| Crystal | Symmetry | Method | Result | experiment |
|---|---|---|---|---|
| Ca2Rh2Ga3Sn | Cm | r2SCAN | elastic modulus c11 79.6 GPa; elastic modulus c12 43.1 GPa; elastic modulus c13 33.7 GPa; elastic modulus c22 150 GPa; elastic modulus c23 80.6 GPa; elastic modulus c33 102 GPa | - |
| Ti2Nb4Ga3C3 | C2/c | r2SCAN | elastic modulus c44 129 GPa; elastic modulus c55 130 GPa; elastic modulus c66 98.1 GPa; elastic modulus c15 -0.5 GPa; elastic modulus c25 -0.5 GPa; elastic modulus c35 0.1 GPa | - |
| Ni2GeF8 | C2/m | r2SCAN+U | elastic modulus c44 29.1 GPa; elastic modulus c55 20.8 GPa; elastic modulus c66 24.3 GPa; elastic modulus c15 17.7 GPa; elastic modulus c25 -2.3 GPa; elastic modulus c35 1.5 GPa | - |
| CsCl-type MgAg | - | r2SCAN | elastic modulus c11 89.8 GPa; elastic modulus c12 61.3 GPa; elastic modulus c44 54.5 GPa | C11 = 85 GPa, C12 = 59.3 GPa (beta', single crystal, 77 K), C44 = 48 GPa (B2, single crystal, 298 K) |